When HfTi5Te18 (hafnium titanium telluride) (P1, No. 1) is calculated with r2SCAN+D3(BJ), the conventional cell volume (Z = 1) is 657.8 Å³ and the volume per atom is 27.41 Å³.

When Al4NSb3 (Cmmm, No. 65) is calculated with DFT-PBEsol (remark: doubtful: it relaxed to a cell whose proportions differ from the given one's by over 8%), the conventional cell volume (Z = 2) is 299.9 Å³ and the volume per atom is 18.75 Å³.

When MgCd3F8 (magnesium cadmium fluoride) (Immm, No. 71) is calculated with DFT-PBEsol, the cell volume V is 338.8 Å³ and the number of atoms in the cell is 24.

We ran r2SCAN+U on Bi2CoMnO6 (bismuth cobalt manganese oxide) (C2/c, No. 15) and found that its unit-cell volume is 476.8 Å³ and its number of formula units Z is 4.

When AlI3 (aluminum iodide) (P21/c, No. 14) is calculated with MS2, the unit cell volume is 750.2 Å³ and the number of formula units Z is 4.

We ran DFT (LDA) on HfSi (Cmcm) and found that its volume of the conventional unit cell is 130.4 Å³ and its number of formula units Z is 4.

We ran DFT (LDA) on Zr8AlGa intermetallic (P4/m, No. 83) and found that its volume of the unit cell is 201.3 Å³ and its number of atoms in the cell is 10.

We ran DFT-PBEsol on Ga-I and found that its cell volume V (8 atoms) is 155.1 Å³.

When MnGa4 intermetallic (Im-3m, No. 229) is calculated with DFT-r2SCAN, the volume of the conventional unit cell is 172.7 Å³ and the number of formula units Z is 2.

We ran DFT-HSE06 on ilmenite-type MnNaCl3 and found that its cell volume (hexagonal axes) is 713.1 Å³ and its number of atoms in the cell is 30.

We ran SevenNet-l3i5 (machine-learned potential) on SiGeN2O (P21, No. 4) and found that its unit cell volume (10 atoms) is 131.4 Å³.

When Pb2CaSrTeSe2S (Pm, No. 6) is calculated with r2SCAN-L, the cell volume is 238.5 Å³ and the number of formula units Z is 1.

We ran PET-OMAD-S (machine-learned potential) on Sc4AlN5 (scandium aluminum nitride) (I4/m, No. 87) and found that its volume of the unit cell is 212.5 Å³ and its number of formula units Z is 2.

We ran DFT-r2SCAN on Zr5Te4 (zirconium telluride) (I4/m, No. 87) and found that its unit cell volume (18 atoms) is 457.7 Å³.

When Ga2Al3NSb4 (R3m) is calculated with SevenNet-l3i5 (machine-learned potential), the unit cell volume (hexagonal axes) is 761.3 Å³ and the number of formula units Z is 3.

We ran AM05 on Rb2CdTiO4 (rubidium cadmium titanium oxide) (I-4, No. 82) and found that its unit cell volume (Z = 2) is 300.8 Å³.

We ran DFT-PBE on W7Mo intermetallic (C2/m, No. 12) and found that its conventional cell volume is 258.0 Å³ and its number of formula units Z is 2.

We ran DFT-PBEsol on Zn3AsCl3 (Pm, No. 6) and found that its unit cell volume is 175.2 Å³ and its number of atoms in the cell is 7.

When Sc2PBi (P63/mmc, No. 194) is calculated with DFT-PBEsol, the unit cell volume is 173.1 Å³, the number of atoms in the cell is 8 and the volume per atom is 21.64 Å³.

We ran DFT-r2SCAN on Zn2HfO4 (zinc hafnium oxide) (Pmn21, No. 31) and found that its unit cell volume (70 atoms) is 847.7 Å³ and its volume per atom is 12.11 Å³.

When ScIn3S6 (R-3) is calculated with r2SCAN+rVV10, the volume of the unit cell (hexagonal axes, 60 atoms) is 1306 Å³.

We ran DFT-r2SCAN on YH2F (P6/mmm, No. 191) and found that its unit cell volume is 55.49 Å³ and its number of atoms in the cell is 4.

We ran DFT-PBEsol on CoPtAl2 intermetallic (P21, No. 4) and found that its unit cell volume (8 atoms) is 105.8 Å³.

When Cu5ScO4 (P2/c) is calculated with DFT-r2SCAN, the conventional cell volume (Z = 2) is 248.4 Å³.

We ran PBE+U on Cd2MnNb2O8 (cadmium manganese niobium oxide) (C2/c, No. 15) and found that its unit cell volume is 683.3 Å³ and its number of formula units Z is 4.

When BaHOCl (P63mc, No. 186) is calculated with optB88-vdW, the unit cell volume is 175.4 Å³ and the number of formula units Z is 2.

When Pt3Te2 (R32) is calculated with r2SCAN+rVV10, the unit cell volume (hexagonal axes, 15 atoms) is 313.9 Å³.

When perrierite-type Ti5Sr4Si4O22 (C2/m, No. 12) is calculated with DFT-r2SCAN, the unit cell volume is 851.2 Å³ and the number of formula units Z is 2.

We ran MACE-MPA-0 (machine-learned potential) on Ti6Nb3NiPd2 intermetallic (Cmmm, No. 65) and found that its volume of the unit cell is 392.5 Å³ and its number of formula units Z is 2.

When Cu is calculated with DFT-PBE, the conventional cell volume (4 atoms) is 48.12 Å³.

We ran DFT (LDA) on Mo3Al2C (molybdenum aluminum carbide) (P4132, No. 213) and found that its unit cell volume (Z = 4) is 311.5 Å³.

We ran DFT-PBEsol on In6NSb5 (Pm, No. 6) and found that its unit cell volume (12 atoms) is 367.6 Å³.